In17TaSb6S36 in Pm
functional: HSEsol
unit cell volume: 1376 Å³
number of atoms in the cell: 60
volume per atom: 22.93 Å³

Mo2Si in I4/mcm
functional: DFT (LDA)
volume of the unit cell (Z = 4): 167.7 Å³

orthorhombic tridymite (SiO2) in C2221
functional: DFT-PBEsol
cell volume V (Z = 8): 369.6 Å³
volume per atom: 15.40 Å³

indium trifluoride (InF3) in R-3c
functional: DFT-r2SCAN
cell volume (hexagonal axes): 350.5 Å³
number of formula units Z: 6

ZnSc2SnN4 in I-4
functional: DFT-PBEsol
unit cell volume (Z = 2): 220.7 Å³

Zr2Ni in I4/mcm
functional: EAM (force field)
unit cell volume (Z = 4): 213.4 Å³

YFeCd5 in P4/mmm
functional: DFT-r2SCAN
remark: not the ground state
unit cell volume: 157.1 Å³
number of formula units Z: 1

Th2Au in I4/mcm
functional: DFT-PBEsol
cell volume V: 321.1 Å³
number of atoms in the cell: 12

SiGe2N4 in I-42d
functional: PET-OMat-S (machine-learned potential)
unit cell volume (Z = 4): 307.6 Å³
volume per atom: 10.99 Å³

GdPt in Pnma
functional: B3LYP
unit cell volume (8 atoms): 189.6 Å³

PdSe2F in C2221
functional: SevenNet-0 (machine-learned potential)
volume of the conventional unit cell (Z = 4): 301.7 Å³
volume per atom: 18.86 Å³

TaRhZn in I4mm
functional: DFT-r2SCAN
unit cell volume (Z = 2): 89.94 Å³